Calculated properties

Q: What does r2SCAN give for Cd$_2$GeAs$_4$ [Pnma]?
A: The vibrational contribution to the entropy at 50 K is 42.7 J/(mol K), the vibrational contribution to the entropy at 100 K is 107.1 J/(mol K), the vibrational contribution to the entropy at 200 K is 203.7 J/(mol K), the vibrational contribution to the entropy at 298 K is 268.1 J/(mol K), the vibrational contribution to the entropy at 600 K is 387.1 J/(mol K) and the vibrational contribution to the entropy at 1000 K is 475.3 J/(mol K).

Task: estimate the r2SCAN result for ZnSiF$_6$ [R$\bar{3}$].
Answer: vibrational contribution to the entropy at 50 K 9.6 J/(mol K), vibrational contribution to the entropy at 100 K 38.4 J/(mol K), vibrational contribution to the entropy at 200 K 100.8 J/(mol K), vibrational contribution to the entropy at 298 K 155.2 J/(mol K), vibrational contribution to the entropy at 600 K 273.6 J/(mol K) and vibrational contribution to the entropy at 1000 K 370.4 J/(mol K)

Task: estimate the r2SCAN result for InGa2AlO6 [C2/c].
Answer: vibrational contribution to the entropy at 50 K 8 J/(mol K), vibrational contribution to the entropy at 100 K 35 J/(mol K), vibrational contribution to the entropy at 200 K 103 J/(mol K), vibrational contribution to the entropy at 298 K 167 J/(mol K), vibrational contribution to the entropy at 600 K 312 J/(mol K) and vibrational contribution to the entropy at 1000 K 432 J/(mol K)

Q: What does r²SCAN+rVV10 give for N2O4 [P21/c]?
A: The vibrational contribution to the entropy at 50 K is 19.8 J/(mol K), the vibrational contribution to the entropy at 100 K is 50.4 J/(mol K), the vibrational contribution to the entropy at 200 K is 96.6 J/(mol K), the vibrational contribution to the entropy at 298 K is 130.8 J/(mol K), the vibrational contribution to the entropy at 600 K is 204.6 J/(mol K) and the vibrational contribution to the entropy at 1000 K is 270.0 J/(mol K).

Q: What does r²SCAN+rVV10 give for triclinic NbS$_3$?
A: The vibrational contribution to the entropy at 50 K is 6.0 J/(mol K), the vibrational contribution to the entropy at 100 K is 23.6 J/(mol K), the vibrational contribution to the entropy at 200 K is 63.6 J/(mol K), the vibrational contribution to the entropy at 298 K is 95.2 J/(mol K), the vibrational contribution to the entropy at 600 K is 159.2 J/(mol K) and the vibrational contribution to the entropy at 1000 K is 208.8 J/(mol K).

Q: What does r²SCAN+rVV10 give for MgZnTe$_2$ [I$\bar{4}$2d]?
A: The vibrational contribution to the entropy at 50 K is 26.8 J/(mol K), the vibrational contribution to the entropy at 100 K is 64.8 J/(mol K), the vibrational contribution to the entropy at 200 K is 120.4 J/(mol K), the vibrational contribution to the entropy at 298 K is 157.6 J/(mol K), the vibrational contribution to the entropy at 600 K is 225.2 J/(mol K) and the vibrational contribution to the entropy at 1000 K is 276.0 J/(mol K).

Task: estimate the r2SCAN result for CoPdP [P4/nmm].
Answer: vibrational contribution to the entropy at 50 K 7.5 J/(mol K), vibrational contribution to the entropy at 100 K 25.2 J/(mol K), vibrational contribution to the entropy at 200 K 58.2 J/(mol K), vibrational contribution to the entropy at 298 K 83.1 J/(mol K), vibrational contribution to the entropy at 600 K 132.0 J/(mol K) and vibrational contribution to the entropy at 1000 K 169.5 J/(mol K)

Q: What does r2SCAN give for Ni5Al3 [Cmmm]?
A: The vibrational contribution to the entropy at 50 K is 8.0 J/(mol K), the vibrational contribution to the entropy at 100 K is 44.0 J/(mol K), the vibrational contribution to the entropy at 200 K is 129.6 J/(mol K), the vibrational contribution to the entropy at 298 K is 196.0 J/(mol K), the vibrational contribution to the entropy at 600 K is 327.2 J/(mol K) and the vibrational contribution to the entropy at 1000 K is 427.2 J/(mol K).